DFT results

- HfCr2Al5 (C2/m), Ti substituting for Hf, 1 in 4: vdW-DF2 (remark: doubtful: it includes the strain energy of another functional's geometry) substitution energy -1.74 eV